Compound; Space group; Theory; Energy above hull [meV/atom]; Cohesive energy [eV/atom]; States at Fermi level [per eV per atom]; Unenhanced Sommerfeld coefficient [mJ/(mol K²)]; Density [g/cm³]; Formation energy with spin-orbit coupling [eV/atom]
Sr2PdAu3Zn4; P-4m2; r²SCAN; 24; 2.95; 0.42; 9.9; 9.05; -0.573